1. glaserite-type Na$_3$Fe(PO$_4$)$_2$: r²SCAN+U isochoric heat capacity (50 K) 38 J/(mol K), isochoric heat capacity (100 K) 112 J/(mol K), isochoric heat capacity (200 K) 199 J/(mol K), isochoric heat capacity (298 K) 246 J/(mol K), isochoric heat capacity (600 K) 309 J/(mol K), isochoric heat capacity (1000 K) 333 J/(mol K)
2. Sr$_2$Zr$_2$Sb$_2$OF$_2$ in I4/mmm: DFT-r2SCAN energy above hull 6 meV/atom, cohesive energy 5.27 eV/atom, states at Fermi level 0.11 per eV per atom, unenhanced Sommerfeld coefficient 2.43 mJ/(mol K²), density 5.61 g/cm³, formation energy with spin-orbit coupling -2.529 eV/atom
3. CuHfSn$_2$S$_5$ in Cmc2$_1$: DFT-r2SCAN energy above hull 98 meV/atom, cohesive energy 4.33 eV/atom, states at Fermi level 0.42 per eV per atom, unenhanced Sommerfeld coefficient 8.82 mJ/(mol K²), density 5.51 g/cm³, formation energy with spin-orbit coupling -0.815 eV/atom
4. HfTa$_4$WN$_6$ in P3: a learned potential, harmonic, on a structure that the potential relaxed and DFT didn't ratio of the lowest phonon gap's upper edge to its lower (1 if there is no gap) by a learned potential 2.13, zero-point energy by a learned potential 73.5 meV per atom, vibrational entropy at 298 K by a learned potential 221 J/(mol K)
5. Sr$_3$Ag$_2$Zn$_9$ in Immm: DFT-r2SCAN energy above hull 49 meV/atom, cohesive energy 1.96 eV/atom, states at Fermi level 0.38 per eV per atom, unenhanced Sommerfeld coefficient 12.5 mJ/(mol K²), density 6.27 g/cm³
6. HfAuZn11 in C2/m: DFT-r2SCAN energy above hull 32 meV/atom, cohesive energy 2.13 eV/atom, states at Fermi level 0.21 per eV per atom, unenhanced Sommerfeld coefficient 6.5 mJ/(mol K²), density 9.39 g/cm³, formation energy with spin-orbit coupling -0.132 eV/atom
7. NaLi$_3$Be$_2$F$_8$ in Ima2, element: Li: a learned potential, harmonic, at constant volume, on a structure that the potential relaxed and DFT didn't harmonic heat capacity at 298 K by a learned potential 266 J/(mol K)
8. Sm$_2$ThS$_5$ in Pnma: DFT-r2SCAN vibrational entropy (50 K) 28.8 J/(mol K), vibrational entropy (100 K) 88.8 J/(mol K), vibrational entropy (200 K) 190.4 J/(mol K), vibrational entropy (298 K) 261.6 J/(mol K), vibrational entropy (600 K) 396.0 J/(mol K), vibrational entropy (1000 K) 496.8 J/(mol K)
9. Ni$_7$Al$_3$ in C2/m: DFT-r2SCAN energy above hull 21 meV/atom, cohesive energy 4.79 eV/atom, states at Fermi level 0.56 per eV per atom, unenhanced Sommerfeld coefficient 13.3 mJ/(mol K²), density 7.35 g/cm³
10. Fe5Pb2Ge in I4/mmm: PBEsol+DMFT electronic heat capacity coefficient γ 93.52 mJ/(mol K²)
11. Zr$_6$CoSe$_2$ in P$\bar{6}$2m: PBEsol+DMFT electronic heat capacity coefficient γ 12.960 mJ/(mol K²)
12. Cu$_2$RhF$_6$ in Pnnm: DFT-r2SCAN vibrational entropy (50 K) 21.6 J/(mol K), vibrational entropy (100 K) 70.2 J/(mol K), vibrational entropy (200 K) 162.9 J/(mol K), vibrational entropy (298 K) 234.9 J/(mol K), vibrational entropy (600 K) 378.9 J/(mol K), vibrational entropy (1000 K) 490.5 J/(mol K)